Simulation summary

crystal & space group & system & theory & remark & result \\
\hline
F5 O1 Rb2 Tl1 Zr1 & I4mm & - & DFT (r2SCAN) & - & electron density of states mass 7.3 m_e; effective density of conduction states at 300 K 4.9e+20 per cm³; distance to the next conduction band 0.18 eV; hole mass 1.0 m_e; hole density of states mass 5.0 m_e; effective density of valence states at 300 K 2.8e+20 per cm³ \\
NiVO3 & P-1 & (010) surface, ending in O over Ni, from the bulk band edges & r²SCAN+U & - & surface ionization energy 5.43 eV \\
(100) Al5 Ca1 Cu2 surface & Immm & terminated by Al5 Ca1 Cu2 over Al5 Ca1 Cu2 & DFT (r2SCAN) & - & tensile surface stress averaged over directions 1.5 N/m \\
WPt12In3 & P4/mmm & - & DFT (r2SCAN) & - & plasma frequency 2.45 eV; rms Fermi velocity 2.74 ×10⁵ m/s; resistivity times mean free path 25.6 ×10⁻¹⁶ Ω m²; lowest plasma frequency 2.01 eV; highest plasma frequency 2.65 eV; resistivity times mean free path along best axis 21.8 ×10⁻¹⁶ Ω m² \\
P21/c As2S3(010) on R3m InGaZnO4(11-20) & - & - & r²SCAN+rVV10 with HSE06 band edges & - & valence offset (film less substrate) 1.29 eV; conduction offset (film less substrate) 1.01 eV \\
ordered Mg0.8Zn0.2 & I4/m & - & DFT (r2SCAN) & - & unscreened plasma energy of free electrons 7.71 eV; least unscreened plasma energy over polarisations 7.54 eV; lowest plasmon 11.30 eV; plasmonic quality −ε1/ε2 at 633 nm 2.9; sunlight absorbed by an opaque piece 10 %; daylight through a 10 nm film 21 % \\
C1 S2 Se3 Y6 & C2/m & - & DFT (r2SCAN) & - & elastic constant (C44) 71.2 GPa; elastic constant (C55) 72.2 GPa; elastic constant (C66) 60.7 GPa; elastic constant (C15) -21.6 GPa; elastic constant (C25) 22.1 GPa; elastic constant (C35) 1.0 GPa \\
N6 Ta1 Y5 & C2/m & - & DFT (r2SCAN) & - & electrons per atom (filled shells, Y 4d) 1.6; band centre from the Fermi level (filled shells, Y 4d) -3.88 eV; electrons per atom (filled shells, Ta 5d) 2.8; band centre from the Fermi level (filled shells, Ta 5d) -4.65 eV; electrons per atom (filled shells, N 2p) 4.1; band centre from the Fermi level (filled shells, N 2p) -4.14 eV \\
(11-20) As2 Co1 O6 surface & P-31m & slab thickness = 7.2 Å & HISS & not the ground state & surface ionization energy 9.32 eV \\
F8 Hg1 Na2 Pb1 & P2/m & - & DFT (r2SCAN) & - & formation energy -2.32 eV/atom \\
F8 Ga1 Na5 & Cmmm & - & DFT (r2SCAN) & - & density 2.88 g/cm³; energy above competing phases 38 meV/atom; cohesive energy 4.06 eV/atom \\
S1 Se3 Sn3 Te2 & P3m1 & - & rVV10 & - & lowest optical phonon at the zone centre (negative if imaginary) 18.41 cm⁻¹ \\